Simulation summary

* BiSb3Te6 (space group Cm), N on Te's site, site 2a at 0.77 0 0.59: HSE06 trap level Et − Ev (-/0) 0.00 eV, trap depth Ec − Et (-/0) 0.52 eV
* CdInAsS (space group R3m): HSE06 κph(300 K) along a from HSE06 Boltzmann transport calculations 14.61 W/m·K, bb component of the lattice thermal conductivity tensor at 300 K (BTE with HSE06 force constants) 14.61 W/m·K, component of the lattice thermal conductivity tensor along c at 300 K (DFT-HSE06, BTE) 14.92 W/m·K, cutoff MFP giving half of the total lattice thermal conductivity at 300 K by the BTE with the HSE06 hybrid functional 241.7 nm, mean lattice contribution to the thermal conductivity at 300 K with all elements monoisotopic (Boltzmann equation, HSE06) 14.96 W/m·K, 4ph share of the total scattering rate of heat-carrying phonons at 300 K (HSE06 phonon BTE) 20.8 %